First-principles data

Task: estimate the r²SCAN result for Cu2SiTe3 in #44.
Answer: unit cell volume (Z = 2) 312.4 Å³

Q: What does MACE-MPA-0+D3(BJ) (machine-learned potential) give for Zn2InAl2GaO8 in Cm?
A: The cell volume is 304.7 Å³ and the number of formula units Z is 2.

Task: estimate the WC result for PtCu2 in #164.
Answer: cell volume V (3 atoms) 38.85 Å³

Q: What does HSE12s+SOC give for ScZrNi4Al2 in #187?
A: The unit cell volume is 114.7 Å³ and the number of formula units Z is 1.

Q: What does HSE06 give for ZnSiPBi in Cc?
A: The cell volume (16 atoms) is 384.1 Å³.

Q: What does PET-OMAD-S (machine-learned potential) give for B5N3AsP in #38?
A: The cell volume V is 210.1 Å³ and the number of formula units Z is 2.

Q: What does r2SCAN+rVV10 give for CaB2Se4 in #66?
A: The unit cell volume (Z = 4) is 578.8 Å³.

Q: What does r²SCAN give for Na5SiP3 in P21/c?
A: The volume of the unit cell (36 atoms) is 750.2 Å³.

Q: What does MACE-MPA-0 (machine-learned potential) give for half-Heusler ScPtSb?
A: The conventional cell volume is 259.2 Å³ and the number of atoms in the cell is 12.

Q: What does r2SCAN+U give for FeThI5Cl in #1?
A: The conventional cell volume (8 atoms) is 349.2 Å³.

Task: estimate the PET-MAD-S 1.6 (machine-learned potential) result for zinc-blende BP in #216.
Answer: cell volume V 93.62 Å³ and number of formula units Z 4

Q: What does r²SCAN give for AgBGe4N4 in P-43m?
A: The unit cell volume is 304.0 Å³, the number of atoms in the cell is 10 and the volume per atom is 30.40 Å³.

Task: estimate the r2SCAN+rVV10 result for Na4O(O2) in #10.
Answer: unit cell volume (7 atoms) 100.6 Å³

Q: What does r2SCAN+U give for K2NaMnO4 in P21/m?
A: The conventional cell volume (16 atoms) is 258.1 Å³ and the volume per atom is 16.13 Å³.

Task: estimate the PET-OMat-S (machine-learned potential) result for MnPt3Ni12 in #123.
Answer: conventional cell volume 190.6 Å³, number of atoms in the cell 16 and volume per atom 11.91 Å³

Task: estimate the r2SCANh result for Cu15BeB16PSe31 in #1.
Answer: unit-cell volume 1069 Å³, number of formula units Z 1 and volume per atom 16.71 Å³